Compound & Symmetry & Method & Remark & Result \\
\hline
rock salt PbTe & - & r2SCAN+rVV10 & - & unit cell volume (8 atoms) 273.5 Å³; volume per atom 34.19 Å³ \\
Ti2CO2 & I-4m2, No. 119 & GGA-PBE & - & volume of the unit cell 142.7 Å³; number of atoms in the cell 10 \\
CoTaTe & R-3m, No. 166 & r2SCAN+rVV10 & - & cell volume (hexagonal axes, Z = 6) 385.4 Å³; volume per atom 21.41 Å³ \\
BaLaPdS3 & Cmcm, No. 63 & r2SCAN+rVV10 & - & unit cell volume 601.0 Å³; number of atoms in the cell 24 \\
KZnP & P6_3/mmc, No. 194 & r2SCAN+rVV10 & - & unit cell volume (6 atoms) 142.2 Å³; volume per atom 23.70 Å³ \\
Pd5GaTe & P4/mmm, No. 123 & r²SCAN & - & volume of the unit cell 117.3 Å³; number of formula units Z 1 \\
PbSn3Se4 & Cmmm & HSE & - & unit cell volume 444.5 Å³; number of atoms in the cell 16 \\
ScZrAs & I4/mmm, No. 139 & r²SCAN & - & unit cell volume (12 atoms) 238.7 Å³; volume per atom 19.89 Å³ \\
K4CuV5O15Cl & P4 & r2SCAN+U & - & cell volume (26 atoms) 428.0 Å³; volume per atom 16.46 Å³ \\
TaNb2N3 & P-62c & LDA & - & unit cell volume (Z = 2) 134.6 Å³; volume per atom 11.21 Å³ \\
Zr2AuAl2 & P4/mbm, No. 127 & N12 & - & volume of the conventional unit cell 186.4 Å³; number of formula units Z 2 \\
MgMnH6 & P312 & GGA-PBEsol & not the ground state & unit cell volume (8 atoms) 64.37 Å³ \\
xenotime YPO4 & I4_1/amd, No. 141 & vdW-DF2 & - & unit cell volume (Z = 4) 303.1 Å³ \\
PbH2GeO4 & I-42d, No. 122 & GGA-PBEsol & - & unit cell volume 370.2 Å³; number of formula units Z 4 \\
Re2RhB & Cmcm, No. 63 & r²SCAN & - & volume of the unit cell (Z = 4) 195.0 Å³; volume per atom 12.19 Å³ \\
BaNb2O6 & C2/m, No. 12 & optB88-vdW & - & volume of the unit cell (Z = 2) 284.9 Å³ \\
LuS & P-6m2 & r²SCAN & - & volume of the conventional unit cell (Z = 1) 40.54 Å³ \\
Sc2WB6 & P6/mmm & r²SCAN & - & volume of the conventional unit cell (9 atoms) 83.46 Å³; volume per atom 9.273 Å³ \\
Zn4Se3S & P-43m, No. 215 & PET-OMat-S (machine-learned potential) & - & conventional cell volume 181.9 Å³; number of formula units Z 1; volume per atom 22.74 Å³ \\
Nd3Te4 & I-43d, No. 220 & optB86b-vdW & - & unit cell volume (28 atoms) 850.4 Å³ \\
VReTe2O12 & P2_1, No. 4 & r2SCAN+rVV10 & - & volume of the unit cell (Z = 2) 400.6 Å³ \\
SrHfPt2 & P4/mmm, No. 123 & r2SCAN+rVV10 & - & unit cell volume (Z = 1) 84.45 Å³ \\
ScAlN2 & P3m1, No. 156 & r²SCAN & - & unit cell volume 49.60 Å³; number of formula units Z 1; volume per atom 12.40 Å³ \\
L12 TaIr3 & Pm-3m & GGA-PBE & - & volume of the conventional unit cell (Z = 1) 60.36 Å³; volume per atom 15.09 Å³ \\
BiTeBr & P3m1 & r2SCAN+D4 & - & volume of the unit cell 106.8 Å³; number of atoms in the cell 3 \\
Cs2Sb & Pnma, No. 62 & PET-MAD-S 1.6+D3(BJ) (machine-learned potential) & - & unit-cell volume (Z = 8) 1133 Å³ \\
PbSi5C3Ge3 & P3m1, No. 156 & rev-vdW-DF2 & - & unit cell volume (12 atoms) 191.4 Å³ \\
ZnMn4S5 & R3m, No. 160 & r2SCAN+rVV10 & - & cell volume (hexagonal axes) 621.0 Å³; number of atoms in the cell 30; volume per atom 20.70 Å³ \\
Pt3Sn & P-6m2, No. 187 & r²SCAN & - & unit cell volume (Z = 8) 522.9 Å³; volume per atom 16.34 Å³ \\
Ti3IrCo2 & P-3m1, No. 164 & r²SCAN & - & unit cell volume 167.5 Å³; number of atoms in the cell 12 \\
MgPt2O4 & I4_1/a, No. 88 & r²SCAN & - & volume of the unit cell (28 atoms) 320.6 Å³; volume per atom 11.45 Å³ \\
delafossite YCuO2 & R-3m, No. 166 & GGA-PBEsol & - & cell volume V (hexagonal axes, 12 atoms) 180.6 Å³; volume per atom 15.05 Å³ \\